Task: estimate the PET-MAD-S 1.6 (machine-learned potential) result for MgTiAuAg [F-43m, no. 216].
Answer: volume of the conventional unit cell (16 atoms) 276.5 Å³

Task: estimate the r2SCAN result for AgIn2 [Fm-3m, no. 225].
Answer: volume of the conventional unit cell 289.9 Å³, number of atoms in the cell 12 and volume per atom 24.16 Å³

Task: estimate the r2SCAN result for VAl12 [Im-3, no. 204].
Answer: volume of the conventional unit cell (Z = 2) 425.9 Å³

Q: What does PET-OMat-S (machine-learned potential) give for Co3Ga2SnGe [C2/c, no. 15]?
A: The volume of the conventional unit cell is 404.2 Å³ and the number of atoms in the cell is 28.

Q: What does PBE give for YNiGa4 [Cmcm, no. 63]?
A: The volume of the conventional unit cell is 415.0 Å³ and the number of atoms in the cell is 24.

Q: What does r²SCAN+U+rVV10 give for RbMnPuCl6 [P-31c]?
A: The volume of the conventional unit cell (18 atoms) is 566.6 Å³.

Task: estimate the PET-MAD-S 1.6+D3(BJ) (machine-learned potential) result for Al2NP [Pmma, no. 51] (remark: doubtful: the cells may differ in a second way, such as a distortion that only some of them made, so their differences needn't come from the stated change).
Answer: volume of the conventional unit cell (Z = 2) 113.2 Å³ and volume per atom 14.15 Å³

Q: What does PBEsol give for YPt2Zn3 [Cmmm]?
A: The volume of the conventional unit cell (12 atoms) is 200.4 Å³ and the volume per atom is 16.70 Å³.

Q: What does PET-MAD-S 1.6 (machine-learned potential) give for Ge4SnSSe4 [R3m]?
A: The volume of the conventional unit cell (hexagonal axes) is 727.8 Å³ and the number of formula units Z is 3.

Q: What does r2SCAN give for Cu3AlSe4 [I-42m, no. 121]?
A: The volume of the conventional unit cell is 334.7 Å³, the number of formula units Z is 2 and the volume per atom is 20.92 Å³.

Q: What does GFN1-xTB (tight binding) give for TiRu7 [Fmm2, no. 42]?
A: The volume of the conventional unit cell (Z = 4) is 455.2 Å³.

Q: What does r²SCAN+rVV10 give for Ir3RuO8 [Immm, no. 71]?
A: The volume of the conventional unit cell (24 atoms) is 251.5 Å³.